Rh2PdSi [Pnma], spin-orbit: if heavy / phonons alone in r²SCAN, at 300 K / phonon-limited resistivity at 300 K 28.61 μΩ cm / mean free path of electrons at 300 K 6.1 nm
ScHfB<sub>4</sub> [No. 191], spin-orbit: if heavy / the Boltzmann equation for a metal (on r²SCAN's electron-phonon coupling, with PBEsol's spin-orbit correction) / phonon-limited resistivity at 300 K 7.49 μΩ cm / phonon-limited resistivity at 300 K along the best direction in r2SCAN, with any correction for spin-orbit coupling 7.23 μΩ cm / ratio of the highest to the lowest resistivity by direction in r2SCAN, with any correction for spin-orbit coupling 1.12 / mean free path of electrons at 300 K in r2SCAN, with any correction for spin-orbit coupling 17.7 nm / Drude lifetime of the electrons at 300 K in r2SCAN, with any correction for spin-orbit coupling 21.6 fs / resistivity at 300 K of a square wire 8 nm wide in r2SCAN, with any correction for spin-orbit coupling 19.5 μΩ cm